Al3GaN4 [I-42m] was studied in PET-OMat-S (machine-learned potential), where its unit cell volume equals 174.8 Å³, its number of formula units Z equals 2 and its volume per atom equals 10.92 Å³. Within rev-vdW-DF2, AcSbTe [P4/nmm] is found to have a cell volume V of 201.6 Å³ and a number of formula units Z of 2. SmLiS2 [R-3m] was studied in r2SCAN+rVV10, where its volume of the unit cell (hexagonal axes) equals 254.2 Å³ and its number of formula units Z equals 3. In2Rh [P4/mmm] was studied in SevenNet-0 (machine-learned potential), where its unit cell volume equals 65.28 Å³ and its number of atoms in the cell equals 3. Sc2B2Se [P-6m2] was studied in r²SCAN, where its cell volume (Z = 1) equals 68.55 Å³. Within GGA-PBEsol, L12 Co3Nb [Pm-3m] is found to have a conventional cell volume of 46.16 Å³, a number of formula units Z of 1 and a volume per atom of 11.54 Å³. Sc2GaAlSe6 [R3] was studied in MACE-MPA-0 (machine-learned potential), where its conventional cell volume (hexagonal axes) equals 709.4 Å³ and its number of formula units Z equals 3. Within r²SCAN, GaZnY [P63/mmc] is found to have a cell volume of 120.5 Å³ and a number of atoms in the cell of 6. Within Stillinger-Weber (force field), CdHgS2 [I-42d] is found to have a unit cell volume of 399.7 Å³ and a number of formula units Z of 4. SnPdMgLi [P4/nmm] was studied in PET-OMat-S (machine-learned potential), where its unit-cell volume (8 atoms) equals 141.4 Å³. Within r2SCAN+U, Sc2FeMnO6 [R3m] is found to have a cell volume V (hexagonal axes) of 336.0 Å³ and a number of atoms in the cell of 30. Within r²SCAN, tricesium bismuthide [P63/mmc] is found to have a cell volume V of 439.7 Å³ and a number of atoms in the cell of 8. Within HSE, Li2MgSiSe2S2 [C2] is found to have a conventional cell volume of 344.9 Å³, a number of atoms in the cell of 16 and a volume per atom of 21.56 Å³. Within PET-OMat-S (machine-learned potential), Zr6C5N [C2/m] is found to have a unit cell volume of 310.0 Å³ and a number of formula units Z of 2. Within DFT-LDA, β-Mg2P2O7 [C2/m] is found to have a unit-cell volume of 231.3 Å³ and a number of atoms in the cell of 22. Within GGA-PBEsol, IrSbS [Pca21] is found to have a volume of the conventional unit cell of 219.2 Å³ and a number of atoms in the cell of 12. MnGeO4 [C2/m] was studied in r2SCAN+rVV10, where its unit-cell volume equals 127.1 Å³, its number of atoms in the cell equals 12 and its volume per atom equals 10.59 Å³. Within GGA-PBE, Al5BP6 [P31m] is found to have a unit cell volume (Z = 1) of 229.4 Å³. Within r2SCAN+rVV10, Sn3S5 [Cmcm] is found to have a unit cell volume (32 atoms) of 727.4 Å³. SnInGeTe3 [P3m1] was studied in r²SCAN, where its volume of the unit cell (6 atoms) equals 177.2 Å³. bismuth(III) chloride [P-1] was studied in HSE06+D3, where its volume of the conventional unit cell equals 224.8 Å³ and its number of atoms in the cell equals 8. Within r²SCAN, Ga4Pd3 [Im-3m] is found to have a unit cell volume (14 atoms) of 224.1 Å³. PbCdSn2Se4 [P2/m] was studied in PET-MAD-S 1.6 (machine-learned potential), where its unit cell volume equals 214.7 Å³ and its number of formula units Z equals 1. Within r²SCAN, Hg2AgPu5 [I4/mcm] is found to have a volume of the unit cell (Z = 4) of 887.4 Å³ and a volume per atom of 27.73 Å³.